Calculated properties

K3TaF8 (#186) | r2SCAN meta-GGA | hole mass (along c) 1.6 m_e
Fr5TlF6 (#12) | r2SCAN meta-GGA | hole mass (at 5° from [10−1]) 3.4 m_e | hole mass (at 5° from [101]) 22 m_e | hole mass (along b) 23 m_e
RbSr2CdF8 (#47) | r2SCAN meta-GGA | hole mass (along b) 1.2 m_e | hole mass (along a) 9.1 m_e
Ag2SiTe3 (#14) | r2SCAN+rVV10 | hole mass (at 20° from [10−1]) 0.32 m_e | hole mass (along b) 1.7 m_e | hole mass (at 21° from [101]) 1.8 m_e
La2N2Te (C2/c) | r2SCAN meta-GGA | hole mass (along b) 0.33 m_e | hole mass (at 30° from a) 1.0 m_e | hole mass (at 30° from the normal to the ab plane) 8.9 m_e
KAgHF6 (P1) | r2SCAN meta-GGA | hole mass (at 2° from c) 22 m_e
C15H7F3N2OS (#2) | r2SCAN+rVV10 | hole mass (at 5° from [11−1]) 2.6 m_e | hole mass (at 29° from [101]) 45 m_e
SrAsSe3 (P21/c) | r2SCAN+rVV10 | hole mass (at 18° from [101]) 0.94 m_e | hole mass (at 15° from [10−1]) 2.4 m_e | hole mass (along b) 3.9 m_e
double perovskite Sr2MgMoO6 (#87) | r2SCAN meta-GGA | hole mass (in the ab plane) 3.2 m_e | hole mass (along c) 1.4 m_e
Ca6Sb3As (#14) | r2SCAN+rVV10 | hole mass (at 17° from c) 0.52 m_e | hole mass (along b) 1.3 m_e | hole mass (at 17° from the normal to the bc plane) 2.7 m_e
ZnMn3O7 (R-3) | r2SCAN+U | hole mass (in the ab plane) 11 m_e | hole mass (along c) 6.4 m_e
Cs2NiU3O12 (#166) | r2SCAN+U | hole mass (in the ab plane) 8.0 m_e | hole mass (along c) 1.5 m_e
Na2Mo4O13 (#2) | r2SCAN meta-GGA | hole mass (along a) 1.0 m_e | hole mass (at 11° from b) 22 m_e
Cs2SnO12H6 (#147) | r2SCAN+rVV10 | hole mass (along c) 2.9 m_e
SrCuInP2 (#12) | r2SCAN meta-GGA | hole mass (along b) 0.12 m_e | hole mass (at 4° from the normal to the bc plane) 1.3 m_e | hole mass (at 4° from c) 5.7 m_e
CuNpO2(TeO3)2 (#2) | r2SCAN+rVV10 | hole mass (at 28° from [1−11]) 2.1 m_e | hole mass (at 12° from [111]) 3.4 m_e | hole mass (at 8° from [10−1]) 5.5 m_e
BaAg2Pa2O7 (Immm) | r2SCAN meta-GGA | hole mass (along c) 1.7 m_e | hole mass (along b) 3.1 m_e | hole mass (along a) 6.1 m_e
KSrBeCl5 (#15) | r2SCAN+rVV10 | hole mass (along a) 2.9 m_e | hole mass (along b) 9.5 m_e | hole mass (normal to the ab plane) 16 m_e
Rb4PdP2Se8 (P-1) | r2SCAN+rVV10 | hole mass (at 5° from b) 1.4 m_e | hole mass (at 7° from the normal to the ab plane) 2.2 m_e | hole mass (at 7° from the normal to the bc plane) 17 m_e
ScBr2Cl (#12) | r2SCAN+rVV10 | hole mass (at 7° from [101]) 0.73 m_e | hole mass (at 8° from [10−1]) 2.2 m_e | hole mass (along b) 2.3 m_e
SrCa5P4 (C2/m) | r2SCAN+rVV10 | hole mass (at 2° from c) 0.36 m_e | hole mass (along b) 0.98 m_e | hole mass (at 2° from the normal to the bc plane) 7.7 m_e
K2SrBe2Cl8 (#166) | r2SCAN meta-GGA | hole mass (in the ab plane) 3.5 m_e | hole mass (along c) 7.0 m_e
Li4PdCrO6 (#5) | r2SCAN meta-GGA | hole mass (at 14° from [10−1]) 4.1 m_e | hole mass (at 14° from [101]) 6.5 m_e | hole mass (along b) 13 m_e
Pb3Bi2Po2S4 (#166) | r2SCAN+rVV10 | hole mass (in the ab plane) 0.17 m_e | hole mass (along c) 0.21 m_e